[r2SCAN] lanthanum-silicon-oxygen glass (18.2 at.% La, 18.2 at.% Si and 63.6 at.% O), vacant Si site (VSi), mean over sites, Fermi level at the valence band's top, against Si (remark: the same calculation in HSE06 failed its lab check; a learned potential made the glass): E_f (q = -2) = 12.97 eV, E_f (q = -3) = 15.23 eV, E_f (q = -4) = 16.78 eV
[HSE06] CaMo2O(PO4)2 in Pnma: size of the largest magnetic moment inside any molybdenum atomic sphere = 1.70 μB